Formula	Symmetry	Case	Method	Result	measured
AcTlI4	C2/m, No. 12	-	r²SCAN+rVV10	hole mass (at 18° from c) 0.80 m_e; hole mass (at 18° from the normal to the bc plane) 2.5 m_e; hole mass (along b) 2.6 m_e	-
Ba8As3NI4	R-3m, No. 166	-	r²SCAN+rVV10	mean Bader basin volume (Ba) 30.1 Å³; mean Bader basin volume (As) 45.8 Å³; mean Bader basin volume (N) 26.9 Å³; mean Bader basin volume (I) 54.0 Å³	-
Ag2CuCoO4	P2/m	-	r²SCAN+U	field gradient Vzz (Cu) 1.71 ×10²¹ V/m²; field gradient's asymmetry (Cu) 0.02; quadrupole coupling size (Cu) 9.11 MHz; highest NQR line (Cu) 4.56 MHz; field gradient Vzz (Co) -1.45 ×10²¹ V/m²; field gradient's asymmetry (Co) 0.33	-
Au3AsS3	R3c, No. 161	T = 300 K	DFT-r2SCAN	lattice thermal conductivity within one 100 nm grain (a) 0.72 W/(m K); lattice thermal conductivity within one 100 nm grain (b) 0.72 W/(m K); lattice thermal conductivity within one 100 nm grain (c) 0.86 W/(m K)	-
cubic BP (110)/cubic SrTiO3 (110) junction	-	-	r²SCAN+rVV10	work of separation 1.47 J/m²; shortest distance across 1.44 Å; interface dipole 1.68 eV	-
ZnTe2	Pa-3	(100) surface	r²SCAN+rVV10	surface ionization energy 4.8 eV	-
SnNi2Nb	Fm-3m, No. 225	-	DFT (LDA)	elastic constant C44 84.43 GPa; Poisson's ratio (Hill average) 0.401; longitudinal speed of sound in a polycrystal 5.199 km/s; transverse speed of sound in a polycrystal 2.116 km/s; elastic Debye temperature 296.3 K	Debye temperature 208 K (Heusler)
CaPbSe2	P4/mmm	-	r²SCAN+rVV10	field gradient Vzz (Ca) 0.034 ×10²¹ V/m²; field gradient's asymmetry (Ca) 0.00; quadrupole coupling size (Ca) 0.034 MHz; highest NQR line (Ca) 0.007 MHz; field gradient Vzz (Pb) 0.33 ×10²¹ V/m²; field gradient's asymmetry (Pb) 0.00	-
RbBe2(BO3)F2 (rubidium beryllium borate fluoride)	R32, No. 155	-	DFT-HSE06	electronic permittivity 2.13; refractive index 1.46; birefringence 0.073; reflectance below the gap 0.035; electronic polarisability 7.34 Å³ per formula unit	size of the birefringence 0.0751 (single crystal, at 546 nm)
GaAgPr	Imm2, No. 44	-	DFT-r2SCAN	bulk modulus 71 GPa	-
Ge4S5	P-3m1, No. 164	-	DFT-PBEsol	formation energy -0.3 eV/atom	-
Li3NiAsO7C	P21/m, No. 11	-	r²SCAN+U	hole mass (normal to the bc plane) 7.7 m_e; hole mass (along b) 9.6 m_e; hole mass (along c) 38 m_e	-